## MnAl(001) (P4/mmm) on top of HgCdTe2(001) (P-4m2) [zincblende (100)]
r2SCAN+rVV10 results
remark: this method failed a lab check: work of separation
work of separation per unit area: 1.59 J m-2

## PbMnI4 (space group C2/m)
r2SCAN+U+rVV10 shifted to the HSE06 gap results
n (λ = 589 nm, E nearly ⊥ bc): 2.40
nb(589 nm): 2.49
n at 589 nm along the indicatrix axis 9° from the crystallographic c axis: 2.59

## As3Cs2Mg2P3Zn6 (space group C2), C2 order with 67% unlike pairs
WC results
remark: doubtful: it includes the strain energy of another functional's geometry
energy per atom referenced to the C2-ordered phase with 73% unlike pairs: -0.160 meV per atom

## BaCa3S4 (space group P4/mmm)
r2SCAN+rVV10 results
stiffness coefficient c11: 100 GPa
stiffness coefficient c12: 46.9 GPa
stiffness coefficient c13: 20.9 GPa
stiffness coefficient c33: 129 GPa
stiffness coefficient c44: 27.9 GPa
stiffness coefficient c66: 52.5 GPa

## Fe3NiPt2 (space group C2/m)
r²SCAN results
Fe–Fe nearest-neighbor distance: 2.53 Å
shortest Fe–Ni bond length: 2.56 Å
shortest Ni–Pt bond length: 2.58 Å

## Hf4Ni3Al16 intermetallic (space group P4/mmm)
r²SCAN results
average Bader volume per Hf atom: 16.6 Å^3
average Bader volume per Ni atom: 26.4 Å^3
average Bader volume per Al atom: 13.9 Å^3

## bismuth iron chloride BiFeCl4 (space group P4/nnc)
r2SCANh results
volume per atom: 29.1 Å^3/atom

## VAu (space group C2/m)
r²SCAN results
remark: The state that began with all its spins parallel has moments of quite other sizes, and lies 33 meV per spin above this order in r2SCAN, which is far less than in the model. So its spins don't follow the model, and none of these values can be relied on
mean local plus induced spin moment per V atom: 1.57 Bohr magnetons